Q: What does r2SCAN+U give for CoGaCrO4 [#91]?
A: The DOS effective mass md* of the conduction band is 2.5 m0, the conduction band effective density of states Nc at 300 K is 9.8e+19 cm^-3, the energy of the next same-spin conduction band above the lowest conduction band is 0.00 eV, the hole effective mass mp* is 6.6 m0, the valence-band density-of-states effective mass is 9.3 m0 and the effective density of states at the valence band edge at 300 K is 7.2e+20 cm^-3.

Q: What does r²SCAN give for a neutral Mg-on-Ti antisite defect (Mg_{Ti}) in MgTiCu4 [#123] (24-atom host supercell) (remark: doubtful)?
A: The total magnetic moment per cell is 1.394 μ_B.

Q: What does r2SCAN + SOC give for pyrochlore AgSbO3 (remark: The undoped crystal's own electrons and holes change the coefficient by 10 μV/K or more up to 10¹⁸ per cm³ at 600 K and up to 10¹⁹ at 900 K, and the second set's often at heavier doping and lower temperature too. Those values, of which some even have their sign reversed, hang on the gap, and on giving electrons and holes the same relaxation time. r2SCAN usually makes a gap too narrow. HSE06 gives these bands a gap of 2.00 eV; The holes are so heavy that they may hop rather than move in bands, which the calculation assumes)?
A: The intrinsic carrier concentration at 600 K is 4.3e+16 cm^-3 and the intrinsic carrier concentration at 900 K is 1.2e+18 cm^-3.

Task: estimate the r²SCAN result for UMnGa5 [#123].
Answer: volume 18.3 Å³/atom

Q: What does HSE06 give for Zn7Be5Si6O24 [#1]?
A: The volume is 10.8 Å³/atom.

Task: estimate the r²SCAN result for ZnGeO3 [Pnma].
Answer: specific heat capacity at 300 K 0.512 J/g·K

Q: What does r²SCAN give for SrNiGeSi2 [#107]?
A: The ωp is 4.60 eV, the rms band velocity at the Fermi level is 6.70 ×10⁵ m/s, the resistivity–mean free path product (ρλ) is 16.5 ×10⁻¹⁶ Ω m², the lowest Drude plasma frequency is 3.54 eV, the largest principal value of ωp is 5.04 eV and the resistivity scaling figure of merit ρλ for the best axis is 14.3 ×10⁻¹⁶ Ω m².

Q: What does PBEsol give for Sr4CaO5 [#87]?
A: The hole conductivity effective mass (directional harmonic mean) is 0.813 m0, the G_Hill is 62.54 GPa, the E_VRH is 154.4 GPa, the single-crystal elastic constant C11 is 187.1 GPa and the single-crystal elastic constant C12 is 54.95 GPa.

Q: What does vdW-DF3-opt1 give for a Ni2AlP(010) slab [#14] (8.2 Å thin film)?
A: The mean density of states in a window of roughly ±0.2 eV centred on EF is 0.529 states/eV per atom.

Q: What does r2SCAN+U give for a Cs2CoF6(331) slab [#225] (2 F termination above Cs)?
A: The surface energy σ is 0.17 J m-2.

Task: estimate the r²SCAN result for tetragonal rutile SnO2 (temperature: 300).
Answer: largest eigenvalue of κ_lat (r2SCAN, phonon BTE, T = 300 K) 59.87 W m-1 K-1, directionally averaged lattice thermal conductivity κl at 300 K for a monoisotopic composition (Peierls–Boltzmann equation, r2SCAN) 48.76 W m-1 K-1, four-phonon contribution to the total scattering rate of heat-carrying phonons at 300 K (BTE, r2SCAN) 4.0 %, Λ50 at 300 K (phonon BTE, r2SCAN) 80.3 nm, κph,a (300 K, r2SCAN BTE) 39.26 W m-1 K-1 and lattice contribution to the thermal conductivity along b at 300 K (Boltzmann transport, r2SCAN meta-GGA) 39.26 W m-1 K-1
Experimentally, SnO2 (P42/mnm) has a thermal conductivity of 55 W/(m K) (rutile, in the basal plane).

Task: estimate the HSE06 result for NdSb3Se6 [#11] (remark: 4f levels left out).
Answer: calculated minimum vertical gap between the valence and conduction bands 1.18 eV and bandgap calculated with spin–orbit coupling (SOC) 1.03 eV